Computed values

Task: estimate the DFT-HSE06 result for carbon substituting for boron in h-BN in P63/mmc.
Answer: net spin moment (charge +1) 0 μB, net spin moment (charge 0) 1 μB and net spin moment (charge -1) 0 μB